{"compound": "tetragonal RhIn2", "space_group": "I4/mcm", "system": "neutral In-on-Rh antisite defect (In(Rh)), 24-atom cell", "method": "HSE06", "density of electronic states g(E) within roughly 0.4 eV on either side of the Fermi level [states/eV per atom]": 0.374}
{"compound": "tetragonal SrRuIrP2", "space_group": "I-4m2", "method": "r2SCAN", "Vzz(P) [×10²¹ V/m²]": -2.55, "(Vxx − Vyy)/Vzz at the P site": 0.93}